## monoclinic Mg8Cd4Zn4OS15 in Cm, no. 8
r²SCANh results
total spin moment: 0.00 μB/formula unit

## ZrV2Pd9 in R-3m
r2SCAN results
total spin moment: 0.00 μB/formula unit

## trigonal CoNi2Cu in P3m1, no. 156
PBEsol results
remark: another spin order may be lower
total spin moment: 2.65 μB/formula unit

## LiSbP2O7 in C2
r2SCAN results
total spin moment: 0.00 μB/formula unit

## cubic Hf6Zn6N in Fd-3m, no. 227
r2SCAN results
total spin moment: 1.31 μB/formula unit

## orthorhombic YNi2Si in Pnma, no. 62
r2SCAN results
total spin moment: 0.00 μB/formula unit

## cubic CrMg6 in Fm-3m, no. 225
r²SCAN+SOC results
remark: not the ground state
total spin moment: 3.65 μB/formula unit

## rhombohedral Sn5Sb6 in R-3m, no. 166
r2SCAN results
total spin moment: 0.00 μB/formula unit

## cubic RuC (ruthenium monocarbide) in F-43m, no. 216
r2SCAN results
total spin moment: 0.00 μB/formula unit

## cubic Co2VGa in Fm-3m, no. 225
r2SCAN results
total spin moment: 2.0 μB/formula unit

## trigonal Np2Se in P-3m1, no. 164
r2SCAN results
total spin moment: 0.00 μB/formula unit

## MgMnNi4 in F-43m
r2SCAN results
total spin moment: 6.1 μB/formula unit

## Li2Ge2Te3 in R-3m
HSE06+D3 results
total spin moment: 0.00 μB/formula unit

## orthorhombic Sc3CuS in Cmcm, no. 63
r2SCAN results
total spin moment: 0.00 μB/formula unit

## triclinic Ge2OS in P-1, no. 2
vdW-DF3-opt2 results
total spin moment: 0.00 μB/formula unit

## orthorhombic rubidium perchlorate
r2SCAN results
total spin moment: 0.00 μB/formula unit